Simulation summary

HSE06 run on YNi4Cu [F-43m] finished: unit cell volume = 317.5 Å³, number of atoms in the cell = 24
EAM (force field) run on Al₈Cu₂Ag₃Ni [Pm] (remark: doubtful: it relaxed to a cell whose proportions differ from the given one's by over 8%) finished: unit cell volume = 220.0 Å³, number of atoms in the cell = 14
PBE run on NiCoRuGe₆ [C2/m] finished: unit cell volume = 581.8 Å³, number of atoms in the cell = 36
PET-OMat-S (machine-learned potential) run on Ga2AlN3 [Cmc21] finished: unit cell volume (24 atoms) = 272.8 Å³
r2SCAN0 run on yellow-phase SnCsI₃ [Pnma] finished: unit cell volume = 901.0 Å³, number of formula units Z = 4, volume per atom = 45.05 Å³
r2SCAN run on SnNi₂Co₁₅ [Cmcm] finished: unit cell volume (Z = 4) = 846.7 Å³, volume per atom = 11.76 Å³
HSE06 run on Ba2NiO3F [P4/nmm] finished: unit cell volume = 214.1 Å³, number of formula units Z = 2
PET-OMAD-S (machine-learned potential) run on CuO [I4₁/a] finished: unit cell volume = 313.8 Å³, number of formula units Z = 16
PBEsol run on γ-La finished: unit cell volume = 69.58 Å³, number of atoms in the cell = 2
r2SCAN run on D03 AlCu₃ finished: unit cell volume (16 atoms) = 193.5 Å³
PBEsol run on Hf₆B₃N₂ [C2/m] finished: unit cell volume (Z = 2) = 303.2 Å³
PBEsol run on Y₅Ge [C2/m] finished: unit cell volume (12 atoms) = 351.0 Å³, volume per atom = 29.25 Å³
PBEsol run on Au₃PtSr₂ [R3̄m] finished: unit cell volume (hexagonal axes) = 382.0 Å³, number of atoms in the cell = 18
LDA run on InLuN₂ [I4₁/amd] finished: unit cell volume (16 atoms) = 200.5 Å³
r2SCAN run on CuSc₃Mg₃Ge₂ [P6̄2m] finished: unit cell volume (9 atoms) = 170.4 Å³
HSE06 run on Hg₃MgSr₂ [Cm] finished: unit cell volume (12 atoms) = 350.5 Å³, volume per atom = 29.20 Å³
PBEsol run on CdLaCa [I4mm] finished: unit cell volume = 187.9 Å³, number of formula units Z = 2
r2SCAN+rVV10 run on TaNiO₄ [I4₁md] finished: unit cell volume = 252.2 Å³, number of atoms in the cell = 24
BLYP run on low quartz (SiO₂) finished: unit cell volume = 125.2 Å³, number of formula units Z = 3
r2SCAN run on Na3MgP [P4/nmm] finished: unit cell volume (Z = 6) = 837.6 Å³
PET-OMAD-S (machine-learned potential) run on Cd₄HgS₂Se₃ [Cm] finished: unit cell volume = 537.2 Å³, number of atoms in the cell = 20
r2SCAN run on Rb₄B₉S₉ [P1̄] finished: unit cell volume (44 atoms) = 995.3 Å³
r2SCAN run on SnAlNb₄ [I422] finished: unit cell volume (Z = 2) = 222.8 Å³
r2SCAN+rVV10 run on BeSbF₅ [P4/n] finished: unit cell volume = 201.0 Å³, number of formula units Z = 2
r2SCAN run on Ni₅Pd₄Fe₂ [C2/m] finished: unit cell volume = 275.5 Å³, number of atoms in the cell = 22
SevenNet-0+D3(BJ) (machine-learned potential) run on B₂NP [Pmm2] (remark: doubtful: it relaxed to a cell whose proportions differ from the given one's by over 8%) finished: unit cell volume (Z = 2) = 100.9 Å³
PBEsol run on HfZrS4 [P21/m] finished: unit cell volume (12 atoms) = 234.2 Å³
r2SCAN run on SrClF [Pnma] finished: unit cell volume (Z = 4) = 234.4 Å³
PBEsol run on PdPtNi8 [P4/m] finished: unit cell volume = 113.6 Å³, number of formula units Z = 1
r2SCAN+D3 run on K₂CeP₂O₈ [I4₁/amd] finished: unit cell volume = 825.2 Å³, number of atoms in the cell = 52, volume per atom = 15.87 Å³
PBEsol run on Ir₃CoSb₄Te₄ [R3] finished: unit cell volume (hexagonal axes, 36 atoms) = 767.9 Å³
r2SCAN run on AlYSc₂N₄ [Cmm2] finished: unit cell volume = 565.7 Å³, number of formula units Z = 6